Ca2Pd2Ag [Immm] by PBEsol → electron-phonon resistivity at 300 K 7.1 μΩ cm
TiIrRhGa intermetallic [No. 119] by r2SCAN → electron-phonon resistivity at 300 K 19.9 μΩ cm
SrAu2Al5 intermetallic [No. 71] by r2SCAN → electron-phonon resistivity at 300 K 16.0 μΩ cm
WTaPd4 [P4/mmm] by r2SCAN → electron-phonon resistivity at 300 K 14.9 μΩ cm
NbRuAl2 intermetallic [No. 123] by r2SCAN → electron-phonon resistivity at 300 K 17.0 μΩ cm
tantalum niobium tungsten silicide (TaNbWSi6) [No. 42] by PBEsol → electron-phonon resistivity at 300 K 12.4 μΩ cm
SrPtAl3 intermetallic [No. 107] by r2SCAN → electron-phonon resistivity at 300 K 14.2 μΩ cm
tantalum boride (Ta3B4) [No. 71] by PBEsol + SOC → electron-phonon resistivity at 300 K 11.0 μΩ cm
La2Rh2Au intermetallic [No. 65] by PBEsol + SOC → electron-phonon resistivity at 300 K 63.0 μΩ cm
YRh2B2C [No. 139] by r2SCAN → electron-phonon resistivity at 300 K 18.0 μΩ cm
titanium nickel silicide (TiNi2Si) [No. 194], on the lattice of ScNi2Si by r2SCAN → electron-phonon resistivity at 300 K 61.0 μΩ cm
ordered Zr0.5Hf0.5NbN2 [No. 156] by PBEsol → electron-phonon resistivity at 300 K 53.4 μΩ cm
titanium aluminum nitride (Ti2AlN) [No. 166] by r2SCAN → electron-phonon resistivity at 300 K 22.3 μΩ cm [experimental value: Ti2AlN (211 MAX phase, P63/mmc): resistivity 34.3 μΩ cm (300 K, sample b, residual resistivity ratio 2.8)]
magnesium iridium palladium germanide (Mg4IrPdGe2) [No. 187] by r2SCAN → electron-phonon resistivity at 300 K 9.9 μΩ cm
BaCaAuGa intermetallic [No. 160] by r2SCAN → electron-phonon resistivity at 300 K 59.9 μΩ cm
CaSn3 [Pm-3m] by PBEsol + SOC → electron-phonon resistivity at 300 K 22.0 μΩ cm